Task: estimate the PBEsol result for V3W2 [C2/m].
Answer: volume of the conventional unit cell (20 atoms) 280.4 Å³ and volume per atom 14.02 Å³

Q: What does PBEsol give for TlCuO₂ [R-3m]?
A: The cell volume (hexagonal axes, Z = 3) is 144.8 Å³.

Task: estimate the r2SCAN-L result for Pd₂BaP₄ [I4/mmm].
Answer: cell volume V (Z = 2) 283.0 Å³ and volume per atom 20.21 Å³

Q: What does r2SCAN+rVV10 give for SnClI [C2/m]?
A: The volume of the unit cell (Z = 4) is 419.6 Å³.

Task: estimate the PBEsol result for Pb5CdSeTe5 [P3m1].
Answer: cell volume 376.8 Å³ and number of formula units Z 1

Q: What does r2SCAN give for Pd₂LaMgLi [I-4m2]?
A: The volume of the unit cell (Z = 2) is 204.4 Å³.

Task: estimate the PET-OMAD-S (machine-learned potential) result for AlAuSe₂ [I-42d].
Answer: cell volume V (16 atoms) 382.1 Å³

Task: estimate the AM05 result for Ta [Fm-3m].
Answer: unit cell volume (4 atoms) 72.57 Å³

Q: What does r2SCAN give for Mo₅Nb₄Zr [P4/mmm]?
A: The volume of the conventional unit cell (10 atoms) is 170.2 Å³ and the volume per atom is 17.02 Å³.

Task: estimate the r2SCAN result for Lu2ZrO5 [Cmcm].
Answer: cell volume V (Z = 4) 481.6 Å³ and volume per atom 15.05 Å³

Q: What does r2SCAN0 give for PbCa₇Te₈F₄₈ [R3m]?
A: The conventional cell volume (hexagonal axes, 192 atoms) is 3658 Å³.

Q: What does WC give for YInLi₂Se₄ [P2/m]?
A: The unit cell volume (8 atoms) is 174.1 Å³.